Simulation summary

Within r2SCAN, a (010) slab of BaMoO3(SeO3) (P2_1/c, no. 14) (terminated by a half layer of O, with O, Mo, a half layer of O and Se beneath) is found to have a surface formation energy of 0.5 J/m².
A (111) slab of Cu3PTe4 (I-42m, no. 121) was studied in r2SCAN+rVV10, where its surface formation energy equals 0.5 J/m².
Within r2SCAN+rVV10, a (100) slab of Al2Zr3P8O24F10 (P-1, no. 2) is found to have a surface formation energy of 0.1 J/m².
Within r2SCAN, a (331) slab of MgAl6As4Te4 (F-43m, no. 216) (remark: may be polar) is found to have a surface formation energy of 0.7 J/m².